First-principles data

Compound, Symmetry, Functional, Result
cubic Te1 Zn1, F-43m, DFT (LDA), volume of the unit cell (8 atoms) 218.7 Å³
cubic Ga6 O12 Sr4 Te1, I-43m, MACE-MPA-0 (machine-learned potential), volume of the conventional unit cell (46 atoms) 922.5 Å³